First-principles data

According to r2SCAN shifted to the HSE06 gap, C$_{3}$Ca$_{3}$Te [P-6m2, hexagonal] has a theoretical onset energy in excess of the band gap E$_{g}$ of 1.09 eV, a photon energy hν at the 10 per micron onset of direct absorption of 2.61 eV, an optical absorption coefficient for vertical transitions at a wavelength of 589 nm of 0.00 per μm and a η$_{max}$ of an ideal 0.5 μm thick solar cell (direct transitions only) of 6.5 %.
According to r2SCAN+rVV10, Na3LiTh2Te6 [C2/m] has a closest Th–Te contact distance of 3.12 angstrom, a closest Li–Te contact distance of 3.14 angstrom and a closest Na–Te contact distance of 3.21 angstrom.
At the r2SCAN with HSE06 band edges level, Si on As's site in AuGeAs [C2] (in the growth that favours it most) shows a formation energy (E$_{F}$ = E$_{g}$/2) of 0.38 eV.
According to r²SCAN, BRh$_{3}$Ta [Pm-3m, cubic] has a density of states within about 0.2 eV of the Fermi energy of 1.282 states/eV per atom, a G$_{Hill}$ of 35.70 GPa, a Hill-averaged Young's modulus of 102.5 GPa, a C$_{11}$ of 415.7 GPa, a C$_{12}$ of 186.8 GPa and a C$_{44}$ of 11.86 GPa.
According to r²SCAN, an amorphous SiO$_{2}$/HfO$_{2}$ gate stack with 75% Ge–25% Y oxide dipole layer (remark: a learned potential made the glass) has a thickness increase of 2.66 angstrom and a formation energy E$_{f}$ per cation (crystalline oxide reference) of 0.184 eV.
At the r²SCAN level, nine-layer rhombohedral barium ruthenate shows a pressure dependence ∂ν$_{i}$/∂P of the highest-frequency vibration of 3.1 cm-1/GPa, a Grüneisen constant of the highest-frequency vibration of 0.58, a minimum mode Grüneisen parameter for frequencies at or above 50 cm-1 of 0.21 and a bulk modulus of 119 GPa.
According to r²SCAN, Co$_{2}$PdPtSi$_{2}$ [P4mm, tetragonal] has a C11 of 283 GPa, a C12 of 166 GPa, a C13 of 182 GPa and a C44 of 64.6 GPa.
According to HISS+SOC, kesterite Cu$_{2}$GeTe$_{4}$Zn has a V/N of 27.2 Å³/atom.